- AgRhS2 (space group R-3m): r2SCAN + spin-orbit coupling (remark: The undoped crystal's own electrons and holes change the coefficient by 10 μV/K or more up to 10¹⁸ per cm³ at 600 K and up to 10¹⁹ at 900 K, and the second set's often at heavier doping and lower temperature too. Those values, of which some even have their sign reversed, hang on the gap, and on giving electrons and holes the same relaxation time. r2SCAN usually makes a gap too narrow. HSE06 gives these bands a gap of 1.64 eV) undoped conductivity over relaxation time (a, 600 K) 0.0042 ×10¹⁸ per Ω m s, undoped conductivity over relaxation time (a, 900 K) 0.14 ×10¹⁸ per Ω m s, undoped conductivity over relaxation time (c, 600 K) 0.0053 ×10¹⁸ per Ω m s, undoped conductivity over relaxation time (c, 900 K) 0.17 ×10¹⁸ per Ω m s
- Gd2GeBr2 (space group P-3m1): r2SCAN+rVV10 barrier to sliding 1.25 meV/Å², barrier to sliding, at the harder gap if there are two 1.25 meV/Å²
- Sr3Ga2O6 (space group I4/mmm): HSE06 (remark: without LO-TO splitting) highest zone-center phonon 660 cm-1
- Sr2ZrSnO6 (space group Fm-3m): r2SCAN energy above hull 33 meV/atom, cohesive energy 5.98 eV/atom, density 5.79 g/cm³, formation energy with spin-orbit coupling -3.017 eV/atom
- Zr3Sn (space group P63/mmc): r2SCAN lowest optical phonon at the zone centre (negative if imaginary) 50.38 cm⁻¹
- La5CoGe2 (space group Pbam): r2SCAN mean Bader basin volume (La) 26.2 Å³, mean Bader basin volume (Co) 26.8 Å³, mean Bader basin volume (Ge) 35.2 Å³
- Rb3Au3Zn4 (space group P-3m1), elements: Au and Zn: r2SCAN energy of the cheapest swap of Au and Zn 0.42 eV
- Rb13Fe17O32 (space group I-4): r2SCAN+U bulk modulus 60 GPa
- F-43m LiZnN(110) with a P-6m2 TaN(10-10) overlayer, coincidence cell 2: r2SCAN+rVV10 shortest distance across 1.95 Å, interface dipole 2.29 eV
- Ag2BiO3 (space group Pnn2), negative charge carriers (e⁻): r2SCAN + spin-orbit coupling (remark: The undoped crystal's own electrons and holes change the coefficient by 10 μV/K or more up to 10¹⁹ per cm³ at 900 K, and the second set's often at heavier doping and lower temperature too. Those values, of which some even have their sign reversed, hang on the gap, and on giving electrons and holes the same relaxation time. r2SCAN usually makes a gap too narrow. HSE06 gives these bands a gap of 1.50 eV) Seebeck coefficient at 600 K (doping 1e+18 per cm³) -718 μV/K, Seebeck coefficient at 600 K (doping 1e+19 per cm³) -527 μV/K, Seebeck coefficient at 600 K (doping 1e+20 per cm³) -329 μV/K, Seebeck coefficient at 600 K (doping 1e+21 per cm³) -136 μV/K
- InGaZnO4 (space group P2/m), nearest-neighbor v(Zn)–Hf(In) pair, ordered alloy: r2SCAN (remark: the host may rearrange around Hf_In–v_Zn(+1)) metastable transition level above valence band (+1/0) -0.21 eV
- Cu2HfTe3 (space group C2/m), F(Te), 4i site at (0.42, 0, 0.64), under the growth conditions most favorable for the defect: r2SCAN with HSE06 band edges formation energy with Fermi level in mid gap 1.69 eV
- Ca8PdAu2 (space group C2/m): r2SCAN unscreened plasma energy of free electrons 3.00 eV, least unscreened plasma energy over polarisations 2.84 eV, lowest plasmon 10.03 eV, plasmonic quality −ε1/ε2 at 633 nm 0.83, sunlight absorbed by an opaque piece 37 %, daylight through a 10 nm film 48 %
- beta-LaNi5H7: r2SCAN states at the Fermi level per eV per atom of its element (La 5d) 0.31, states at the Fermi level per eV per atom of its element (La 4f) 0.059, states at the Fermi level per eV per atom of its element (Ni 3d) 0.61, states at the Fermi level per eV per atom of its element (H 1s) 0.062
- 24R-SiC (space group R3m): r2SCAN highest phonon frequency 978 cm-1, highest longitudinal phonon frequency at gamma 978 cm-1, mean phonon frequency 602 cm-1, Debye temperature of the mean phonon frequency 1156 K, widest phonon gap 107 cm-1, zero point energy 112.0 meV/atom [experiment: SiC (3C, F-43m): Debye temperature = 1200 K (300 K); SiC (cubic, F-43m): zone-centre LO phonon = 972 cm⁻¹]
- AuPb4P2 (space group C2/m): r2SCAN volume 28 Å³/atom
- mazorite (Ba3(PO4)2), (01-15) facet, terminated by 3 O over O: r2SCAN surface energy 0.7 J/m2
- SnGeO3 (space group R-3), (0001) facet, terminated by Sn over 3 O, from the bulk band edges: HSE06 surface ionization energy 5.1 eV
- CsAg5Te3 (space group P42/mnm), r2SCAN+rVV10 optimized structure: r2SCAN+rVV10 with independent particles and HSE06's gap, where absorption reaches 1 per μm calculated optical gap 0.79 eV
- LaCr3As3 (space group P21/m): HSE06+D3 magnetic moment 0.0 μB/atom
- La2IrAgAu (space group P4/nmm): r2SCAN states at Fermi level with spin-orbit coupling 0.56 per eV per atom
- As2Te5 (space group C2/m), As(Te)^{0} (2-fold site), 35-atom supercell, Te-rich conditions: r2SCAN+D3(BJ) (remark: doubtful: it includes the strain energy of another functional's geometry) formation energy 0.4 eV
- CdZn3Te4 (space group P-4m2), (001)-plane biaxial strain: -1.6%: HSE06 calculated band gap 2.0 eV
- I4/mmm Gd2BiO2(101)/Ama2 Sr2SnS4(010) interface: r2SCAN+rVV10 with HSE06 band edges (remark: this method failed a lab check: a barrier's change between two metals on one substrate; 4f levels left out) electron barrier 1.09 eV, hole barrier 2.50 eV